First-principles data

crystal, space group, method, result
cubic GeMn, Pm3̄m, SCAN, unit cell volume (2 atoms) 31.08 Å³; volume per atom 15.54 Å³
rhombohedral Mo₃Nb₂, R3̄m, DFT (PBEsol), unit cell volume (hexagonal axes) 241.8 Å³; number of formula units Z 3
monoclinic O₈TeZr₃, P2₁/c, r2SCAN meta-GGA, unit cell volume (48 atoms) 600.0 Å³
cubic Ba₂O₆TiW, Fm3̄m, HSE06 hybrid DFT, unit cell volume (40 atoms) 514.3 Å³; volume per atom 12.86 Å³
AuGa3, Amm2, DFT (PBEsol), unit cell volume (8 atoms) 142.2 Å³
cubic Be₂MnRh, Fm3̄m, r2SCAN meta-GGA, unit cell volume 168.8 Å³; number of atoms in the cell 16
tetragonal Au₂Tm, I4/mmm, PBE0, unit cell volume 120.5 Å³; number of formula units Z 2; volume per atom 20.09 Å³
Ni5Al6, Immm, MACE-MPA-0 (machine-learned potential), unit cell volume (Z = 2) 281.1 Å³
orthorhombic In₃Li₃Ni₂O₈, F222, r2SCAN meta-GGA, unit cell volume (Z = 4) 659.8 Å³; volume per atom 10.31 Å³
Li2BeBr4, I-42m, r2SCAN+rVV10, unit cell volume (Z = 2) 359.7 Å³
Rb2PtSe2, Immm, r2SCAN+rVV10, unit cell volume (Z = 2) 287.8 Å³
orthorhombic Lu₇Pd₂Te₂, Imm2, r2SCAN meta-GGA, unit cell volume (Z = 2) 559.5 Å³